Calculations on ordered SiSbTe₀.₅Se₂.₅ (P1) with r2SCAN (remark: doubtful: it includes the strain energy of another functional's geometry) yield a formation energy from the elements of -0.33 eV per atom.
With r2SCAN+rVV10, we obtain for Fm-3m LuS(100) on P4/mmm TiAl(001) a work of separation (WoS) of 2.14 J/m², a shortest interatomic distance across the interface of 2.56 Å and a work function difference (LuS minus TiAl) of -2.30 eV.
With HSE06+D3(BJ), we obtain for Zr2PbGeS6Se2 (Cm) a calculated minimum direct energy gap of 1.309 eV.
With r2SCAN, we obtain for Cr3MnSn2 (P4mm) a lowest q = 0 optical phonon frequency ν_opt (minus sign if imaginary) of 98.43 cm⁻¹.